{"compound": "Br2Ca2ClFILi", "space_group": "P-1, No. 2", "method": "hybrid DFT (HSE06)", "calculated energy band gap [eV]": 5.81}
{"compound": "Ca3Zn8Ga3", "space_group": "Immm", "method": "DFT (r2SCAN)", "optical dielectric constant (real part, 633 nm)": -14, "imaginary part of the dielectric function at 633 nm": 25}
{"compound": "Tl2CO3", "space_group": "C2/m", "method": "r2SCAN+rVV10", "elastic stiffness C46 [GPa]": 1.2}
{"compound": "CaCl6Cs2Cu", "space_group": "I4/mmm, No. 139", "method": "hybrid DFT (HSE06)", "calculated smallest direct band-gap energy E_g,dir [eV]": 2.55}